{"compound": "lead zirconate titanate 50/50 (Pb2ZrTiO6)", "space_group": "Amm2, orthorhombic", "method": "PBEsol", "volume of the conventional unit cell (20 atoms) [Å³]": 269.4}
{"compound": "AgTi3", "space_group": "Pm-3m, cubic", "method": "PBEsol", "unit cell volume [Å³]": 65.56, "number of atoms in the cell": 4, "volume per atom [Å³]": 16.39}
{"compound": "Ba2BiSb3Se8", "space_group": "Cm", "method": "rev-vdW-DF2", "volume of the unit cell (28 atoms) [Å³]": 858.8}
{"compound": "InB3N4", "space_group": "P-43m, cubic", "method": "GFN1-xTB (tight binding)", "unit cell volume (8 atoms) [Å³]": 65.61}